DFT results

## MnPtCr$_{2}$O$_{8}$ (Cmmm)
r²SCAN+U results
EFG V$_{zz}$ (Mn): 2.29 ×10²¹ V/m²
Mn quadrupolar asymmetry parameter η$_{Q}$: 0.88
Mn quadrupolar coupling magnitude: 18.2 MHz
Mn NQR frequency ν$_{NQR}$ (highest line): 4.92 MHz
EFG V$_{zz}$ (Cr): -4.42 ×10²¹ V/m²
Cr quadrupolar asymmetry parameter η$_{Q}$: 0.58

## Cu4SiP8 (I41/a)
r²SCAN results
EFG V$_{zz}$ (Cu): 3.93 ×10²¹ V/m²
Cu quadrupolar asymmetry parameter η$_{Q}$: 0.28
Cu quadrupolar coupling magnitude: 20.9 MHz
Cu NQR frequency ν$_{NQR}$ (highest line): 10.6 MHz
EFG V$_{zz}$ (Si): -0.158 ×10²¹ V/m²
Si quadrupolar asymmetry parameter η$_{Q}$: 0.00

## Ti$_{3}$Mn$_{2}$Ge$_{3}$ (P6$_{3}$/mcm)
r²SCAN results
EFG V$_{zz}$ (Ti): -2.28 ×10²¹ V/m²
Ti quadrupolar asymmetry parameter η$_{Q}$: 0.06
Ti quadrupolar coupling magnitude: 13.6 MHz
Ti NQR frequency ν$_{NQR}$ (highest line): 2.92 MHz
EFG V$_{zz}$ (Mn): -3.02 ×10²¹ V/m²
Mn quadrupolar asymmetry parameter η$_{Q}$: 0.00

## WIr$_{2}$ (Cmcm)
r²SCAN results
EFG V$_{zz}$ (W): 3.27 ×10²¹ V/m²

## Sc$_{5}$Ga$_{3}$Al (P6$_{3}$/mcm)
r²SCAN results
EFG V$_{zz}$ (Ga): -6.30 ×10²¹ V/m²
Ga quadrupolar asymmetry parameter η$_{Q}$: 0.01
Ga quadrupolar coupling magnitude: 26.1 MHz
Ga NQR frequency ν$_{NQR}$ (highest line): 13.0 MHz
EFG V$_{zz}$ (Al): -0.54 ×10²¹ V/m²
Al quadrupolar asymmetry parameter η$_{Q}$: 0.00

## LiFe$_{6}$Ge$_{5}$ (R$\bar{3}$m)
r²SCAN results
EFG V$_{zz}$ (Li): 0.00 ×10²¹ V/m²

## Ca$_{2}$NiZn$_{2}$ (Ibam)
r²SCAN results
EFG V$_{zz}$ (Ca): 1.75 ×10²¹ V/m²
Ca quadrupolar asymmetry parameter η$_{Q}$: 0.81
Ca quadrupolar coupling magnitude: 1.73 MHz
Ca NQR frequency ν$_{NQR}$ (highest line): 0.345 MHz
EFG V$_{zz}$ (Ni): -3.37 ×10²¹ V/m²
Ni quadrupolar asymmetry parameter η$_{Q}$: 0.06

## LaZn$_{2}$Sn$_{2}$ (I4/mmm)
r²SCAN results
EFG V$_{zz}$ (La): 0.98 ×10²¹ V/m²
La quadrupolar asymmetry parameter η$_{Q}$: 0.00
La quadrupolar coupling magnitude: 4.87 MHz
La NQR frequency ν$_{NQR}$ (highest line): 1.04 MHz
EFG V$_{zz}$ (Zn): -2.75 ×10²¹ V/m²
Zn quadrupolar asymmetry parameter η$_{Q}$: 0.00